Formula & Space group & Method & N K-edge linear dichroism [Mb] & BSE core-exciton binding energy of the first N K-edge peak [eV] \\
\hline
Mg5ZnN4 & Pmmn & BSE on r²SCAN & 2.20 & -1.3 \\
Mo(PO₄)N & P4/n, no. 85 & BSE on r²SCAN & 11.33 & 1.6 \\